When VNbC₂ (No. 59) ((2,2) superlattice) is calculated with HSE06, the calculated band gap is 0.00 eV.